InGa5NPBi4 in Pmm2 by SG4 => volume of the conventional unit cell 311.0 Å³, number of formula units Z 1
Ag3PS4 in Pmn2_1 by HISS => unit cell volume 349.6 Å³, number of formula units Z 2, volume per atom 21.85 Å³
Ga6Si5 in R-3c by DFT-PBEsol => unit cell volume (hexagonal axes) 1230 Å³, number of formula units Z 6, volume per atom 18.64 Å³
Sr2LuRuO6 in P4/mmm by SevenNet-l3i5 (machine-learned potential) (remark: not the ground state) => volume of the conventional unit cell (10 atoms) 139.5 Å³